I6Li2O18Pt in P3, C substitutional on O, crystallographic site 3d, (x, y, z) = (0.53, 0.39, 0.32) / r2SCAN with HSE06 band edges / unpaired-electron count n_unp at a net charge of +2 0.00 / unpaired-electron count n_unp at a net charge of 0 0.00 / unpaired-electron count n_unp at a net charge of -1 1 / unpaired-electron count n_unp at a net charge of -2 0.00
CdCu2S2Se2Si in C2, N substitutional on S / r2SCAN with HSE06 band edges (remark: further charges may be stable) / unpaired-electron count n_unp at a net charge of 0 1 / unpaired-electron count n_unp at a net charge of -1 0.00
ordered Sr0.5Ca0.5O in I4_1/amd, Ca vacancy / r2SCAN with HSE06 band edges / unpaired-electron count n_unp at a net charge of -1 1 / unpaired-electron count n_unp at a net charge of -2 0.00
ordered Ba0.25Sr0.75F2 in Pm-3m, Sr-on-Ba antisite / r2SCAN with HSE06 band edges (remark: Its formation energy is below zero at every Fermi level, so either the crystal takes up this defect in bulk, or a competing phase that would limit it isn't listed) / unpaired-electron count n_unp at a net charge of +1 1 / unpaired-electron count n_unp at a net charge of 0 0.00
Al2SiTe in I-42d, Te vacancy / r2SCAN+rVV10 with HSE06 band edges / unpaired-electron count n_unp at a net charge of +2 0.00 / unpaired-electron count n_unp at a net charge of +1 1 / unpaired-electron count n_unp at a net charge of 0 0.00
β-La2O6W in P2_12_12_1, Co substitutional on W, Wyckoff position 4a (0.05, 0.73, 0.82) / r2SCAN with HSE06 band edges (remark: further charges may be stable) / unpaired-electron count n_unp at a net charge of +2 5 / unpaired-electron count n_unp at a net charge of 0 3 / unpaired-electron count n_unp at a net charge of -1 2 / unpaired-electron count n_unp at a net charge of -4 3
LaSeF in P63/mmc, Se vacancy / r2SCAN with HSE06 band edges (remark: further charges may be stable) / unpaired-electron count n_unp at a net charge of +2 0.00 / unpaired-electron count n_unp at a net charge of +1 1
Cu2HgSnTe4 in I-42m, Co on Sn's site / r2SCAN+rVV10 with HSE06 band edges / unpaired-electron count n_unp at a net charge of -1 4 / unpaired-electron count n_unp at a net charge of -2 3
pyrope (Al2Mg3O12Si3), Mn substitutional on Mg / r2SCAN with HSE06 band edges (remark: Its formation energy is below zero at every Fermi level, so either the crystal takes up this defect in bulk, or a competing phase that would limit it isn't listed) / unpaired-electron count n_unp at a net charge of +2 3 / unpaired-electron count n_unp at a net charge of +1 4 / unpaired-electron count n_unp at a net charge of 0 5
Cu2BeSnSe4 in I-4, Be vacancy / r2SCAN with HSE06 band edges (remark: further charges may be stable) / unpaired-electron count n_unp at a net charge of -1 1 / unpaired-electron count n_unp at a net charge of -2 0.00
OTeZr in P4/nmm, F substitutional on O / r2SCAN+rVV10 with HSE06 band edges (remark: further charges may be stable) / unpaired-electron count n_unp at a net charge of +1 0.00 / unpaired-electron count n_unp at a net charge of 0 1
beta-gallium oxide in C2/m, Au substitutional on Ga, atomic position 4i: 0.34, 0, 0.19 / r2SCAN with HSE06 band edges / unpaired-electron count n_unp at a net charge of +2 0.00 / unpaired-electron count n_unp at a net charge of +1 1 / unpaired-electron count n_unp at a net charge of -1 1 / unpaired-electron count n_unp at a net charge of -2 0.00
WMoS4 in P-6m2, interstitial H / r2SCAN+rVV10 with HSE06 band edges (remark: further charges may be stable) / unpaired-electron count n_unp at a net charge of +1 0.00 / unpaired-electron count n_unp at a net charge of 0 1
AgZn2InTe4 in I-42m, Zn vacancy / r2SCAN+rVV10 with HSE06 band edges / unpaired-electron count n_unp at a net charge of 0 0.00 / unpaired-electron count n_unp at a net charge of -1 1 / unpaired-electron count n_unp at a net charge of -2 0.00
Y2Si2O7 in P21/m, V on Y's site / r2SCAN with HSE06 band edges (remark: further charges may be stable) / unpaired-electron count n_unp at a net charge of +2 0.00 / unpaired-electron count n_unp at a net charge of +1 1 / unpaired-electron count n_unp at a net charge of 0 2 / unpaired-electron count n_unp at a net charge of -1 3
Y2WO6 in P212121, Mg on Y's site, site 4a at 0.02 0.1 0.47 / r2SCAN with HSE06 band edges / unpaired-electron count n_unp at a net charge of +1 0.00 / unpaired-electron count n_unp at a net charge of 0 1 / unpaired-electron count n_unp at a net charge of -1 0.00